Crystal, Symmetry, System, Functional, Lowest zone-center optical phonon frequency (negative if imaginary) [cm-1]
VS2, "R-3m, No. 166", ε_biax = -1.6% in the (0001) plane, r2SCAN+D3(BJ), 259.1